Calculated properties

NaYB8 (Cmmm) was studied in r2SCAN, where its conventional cell volume (40 atoms) equals 406.8 Å³ and its volume per atom equals 10.17 Å³.
HfZrMo2 (Fm-3m) was studied in SevenNet-0 (machine-learned potential), where its conventional cell volume equals 300.3 Å³ and its number of formula units Z equals 4.
Tm2S3 (Pnma) was studied in r2SCAN, where its conventional cell volume (Z = 4) equals 411.4 Å³.
Within PET-OMat-S (machine-learned potential), Pd2Sn3Pb (Pn-3m) is found to have a conventional cell volume (Z = 2) of 291.0 Å³.
Within r2SCAN, Na2TmHg2Tl3 (Cmcm) is found to have a conventional cell volume (32 atoms) of 816.3 Å³ and a volume per atom of 25.51 Å³.
ScHfAl (I4mm) was studied in r2SCAN, where its conventional cell volume equals 122.8 Å³ and its number of atoms in the cell equals 6.
BaSrRhH5 (P4/nmm) was studied in r2SCAN, where its conventional cell volume (16 atoms) equals 240.8 Å³.
Within r²SCAN+U, ScTaV2O6 (R3) is found to have a conventional cell volume (hexagonal axes) of 338.7 Å³ and a number of formula units Z of 3.
Within SevenNet-l3i5 (machine-learned potential), Hf4VC5 (R-3m) is found to have a conventional cell volume (hexagonal axes) of 355.3 Å³ and a number of atoms in the cell of 30.
V3PdCu3Zn (P4mm) was studied in PBEsol, where its conventional cell volume (8 atoms) equals 101.2 Å³.
Within PBEsol, B2 GdCd is found to have a conventional cell volume of 51.21 Å³ and a number of formula units Z of 1.
Within r2SCAN, LuIrO4 (P2/c) is found to have a conventional cell volume of 145.7 Å³, a number of atoms in the cell of 12 and a volume per atom of 12.14 Å³.
Within r2SCAN, NO2 (R3m) is found to have a conventional cell volume (hexagonal axes) of 237.1 Å³, a number of atoms in the cell of 18 and a volume per atom of 13.17 Å³.
Within HSE06, CuO (P42/mmc) is found to have a conventional cell volume (Z = 2) of 43.53 Å³.
WTc (Pm-3m) was studied in r2SCAN, where its conventional cell volume (2 atoms) equals 30.16 Å³.
CdSiP2 (I-42d) was studied in AM05, where its conventional cell volume (16 atoms) equals 335.4 Å³ and its volume per atom equals 20.96 Å³.